DFT results

LuSbO4 (P2/c); hybrid DFT (HSE06); volume of the unit cell 149.9 Å³; number of atoms in the cell 12
Ge3As4 (Fd-3m); DFT-LDA; cell volume V (56 atoms) 1206 Å³
ordered Mg0.5Hg0.5Te0.75Se0.25 (Pm); PET-OMAD-S (machine-learned potential); cell volume V (8 atoms) 256.8 Å³
Ba4SbI5 (Immm); r2SCAN+rVV10; cell volume V (Z = 2) 955.8 Å³
L12 TiPd3 (Pm-3m); DFT-LDA; unit cell volume 56.26 Å³; number of atoms in the cell 4
InAlBAs3 (Pmn2_1); DFT-LDA; volume of the conventional unit cell 243.9 Å³; number of formula units Z 2
Sc3Mn2PdGe3 (Amm2); MACE-MPA-0 (machine-learned potential) (remark: not the ground state); unit cell volume 302.0 Å³; number of atoms in the cell 18
Sc2Mg3Ni2 (Cmmm); DFT (r2SCAN); volume of the conventional unit cell 268.0 Å³; number of formula units Z 2
Sr2ScAsO6 (Fm-3m); DFT (r2SCAN); unit cell volume 476.8 Å³; number of atoms in the cell 40
BaCa5Mg2 (Immm); DFT (r2SCAN); unit cell volume 656.3 Å³; number of formula units Z 2
Ga3Al2As4Sb (Cm); DFT (PBEsol); volume of the conventional unit cell 477.4 Å³; number of formula units Z 2
BiW2O7 (P2/c); DFT (r2SCAN); unit cell volume (20 atoms) 265.8 Å³; volume per atom 13.29 Å³
BiGeS4 (C2/m); r2SCAN+rVV10; cell volume V (24 atoms) 560.2 Å³
SnGeC8 (Cm); PET-MAD-S 1.6 (machine-learned potential); conventional cell volume 169.9 Å³; number of formula units Z 2; volume per atom 8.493 Å³
NaCuTe2Se4 (I-42m); r2SCAN+rVV10; volume of the conventional unit cell 419.0 Å³; number of formula units Z 2
IrZn2Sb (P6_3cm); r2SCAN+rVV10; unit cell volume 416.2 Å³; number of atoms in the cell 24; volume per atom 17.34 Å³
Ti5Ga (Cmmm); DFT (PBEsol); cell volume 192.5 Å³; number of atoms in the cell 12; volume per atom 16.04 Å³
MnPdH2 (P4/mmm); DFT (r2SCAN); unit cell volume 34.44 Å³; number of atoms in the cell 4
InGaP2 (P-4m2); DFT-LDA; unit cell volume (8 atoms) 177.7 Å³
Ag2Au6Ga2Sb (Cm); hybrid DFT (HSE06); volume of the unit cell (22 atoms) 397.6 Å³
Ta4Mn3Fe (Pmmm); DFT (PBEsol); volume of the conventional unit cell (Z = 1) 110.7 Å³
CaTi2WO8 (C2/m); hybrid DFT (HSE06); volume of the unit cell 295.5 Å³; number of atoms in the cell 24
WMoS6 (P4/mmm); PET-MAD-S 1.6 (machine-learned potential); cell volume V 202.8 Å³; number of formula units Z 1
LiAuSn (P63/mmc); DFT (r2SCAN); cell volume V (Z = 2) 115.9 Å³
ScAlWO6 (P-31c); hybrid DFT (HSE06); unit cell volume (18 atoms) 186.9 Å³; volume per atom 10.39 Å³
InGaAl2N4 (I-42m); MACE-MPA-0 (machine-learned potential); volume of the conventional unit cell 192.7 Å³; number of formula units Z 2
W9Cu (Cmmm); DFT (r2SCAN); unit cell volume (20 atoms) 312.0 Å³
Mo7Si15BAsO48 (P1); r2SCAN+U; unit-cell volume (Z = 1) 861.8 Å³; volume per atom 11.97 Å³
Co2NiSi6 (I4/mmm); DFT (r2SCAN); cell volume V (18 atoms) 226.7 Å³; volume per atom 12.60 Å³
WTe2 (P-6m2); optB86b-vdW; volume of the unit cell (3 atoms) 84.21 Å³
Tl3Ce3GeS8 (R-3m); r2SCAN+rVV10; conventional cell volume (hexagonal axes, Z = 3) 1256 Å³; volume per atom 27.91 Å³
CdHg4Se5 (I-4); DFT (r2SCAN); volume of the unit cell 588.2 Å³; number of atoms in the cell 20